Sc5TiRh6 (Cmmm) was studied in r2SCAN, where its interband ε2 (3 eV) equals 9.0 and its interband ε2 (5 eV) equals 14.
Within r2SCAN, Sc4BiSbN (Cmcm) is found to have a states at the Fermi level of 0.68 per eV per atom.